Computed values

KSi₂P₃ [#15], Si-site Cr (CrSi), site 8f at 0.22 0.44 0.63 | HSE06 | transition level ε(+1/0) measured from the VBM: 0.44 eV | transition level ε(+1/0) measured down from the CBM: 1.24 eV | transition level ε(0/−1) measured from the VBM: 1.28 eV | transition level ε(0/−1) measured down from the CBM: 0.41 eV
rock salt yttrium mononitride [#225], Y-site Mg (MgY) | HSE06 | transition level ε(0/−1) measured from the VBM: 0.00 eV | transition level ε(0/−1) measured down from the CBM: 1.10 eV
Bi₃TaO₇ [#2], Ta self-interstitial (Taᵢ) | DD-RSH-CAM | transition level ε(+5/+4) measured from the VBM: 2.86 eV | transition level ε(+5/+4) measured down from the CBM: 1.44 eV | transition level ε(+4/+1) measured from the VBM: 2.96 eV | transition level ε(+4/+1) measured down from the CBM: 1.34 eV
wurtzite beryllia, Be-site B (BBe) | PBE0 (remark: B_Be(-4) can rearrange into a lower defect; B_Be(-4) may not be converged) | transition level ε(−3/−4) measured from the VBM: 9.09 eV
HfO2 [Pca21], Sc on Hf's site next to Sc on Hf's site | PBE0 (remark: the host may rearrange around Sc_Hf–Sc_Hf(+1)) | transition level ε(+1/0) measured from the VBM: 0.91 eV
Nd2Ti2O5S2 [I4/mmm], Nd on Ti's site | HSE06 (remark: 4f levels left out) | transition level ε(0/−1) measured from the VBM: 0.00 eV | transition level ε(0/−1) measured down from the CBM: 2.03 eV
a-N₄₀O₂₀Si₄₀, N-site Cl (ClN), mean over sites | r²SCAN (remark: the same calculation in HSE06 failed its lab check in oxides; a learned potential made the glass) | transition level ε(+2/+1) measured from the VBM: 1.39 eV | transition level ε(+1/0) measured from the VBM: 1.23 eV | transition level ε(+2/0) measured from the VBM: 1.31 eV
fluorite cerium dioxide, Ce-site Y (YCe) | r2SCAN with HSE06 band edges (remark: further charges may be stable) | transition level ε(+2/+1) measured from the VBM: 0.84 eV | transition level ε(+2/+1) measured down from the CBM: 2.67 eV | transition level ε(+1/−1) measured from the VBM: 0.89 eV | transition level ε(+1/−1) measured down from the CBM: 2.62 eV